First-principles data

compound & symmetry & system & method & result \\
\hline
orthorhombic Al$_{10}$Os$_2$Yb & Cmcm, No. 63 & - & r2SCAN & DOS(E$_F$) 0.44 per eV per atom \\
triclinic Fe$_2$Rb$_4$S$_5$(001) surface & P-1, No. 2 & outermost layer S, subsurface Rb, from the bulk band edges & r2SCAN+rVV10 & surface electron affinity (EA) 2.51 eV \\